First-principles data

## BaPdWO6 (space group P312, #149)
r²SCAN results
largest Pockels coefficient: 1.85 pm/V
largest n3r: 24.3 pm/V
largest n3r over the permittivity along the field: 1.46 pm/V

## BaZnOTe (space group P6_3mc, #186)
r2SCAN and r2SCAN+rVV10 results
largest Pockels coefficient: 2.75 pm/V
largest n3r: 27.0 pm/V
largest n3r over the permittivity along the field: 3.23 pm/V

## ordered In0.5Al0.5PS4 (space group P222, #16)
r2SCAN and r2SCAN+rVV10 results
largest Pockels coefficient: 2.62 pm/V
largest n3r: 19.9 pm/V
largest n3r over the permittivity along the field: 3.51 pm/V

## KZn2(BO3)Br2 (space group R32)
r²SCAN results
largest Pockels coefficient: 0.49 pm/V
largest n3r: 1.95 pm/V
largest n3r over the permittivity along the field: 0.44 pm/V

## BaCuAsS4 (space group I-4, #82)
r2SCAN and r2SCAN+rVV10 results
largest Pockels coefficient: 19.4 pm/V
largest n3r: 305 pm/V
largest n3r over the permittivity along the field: 27.9 pm/V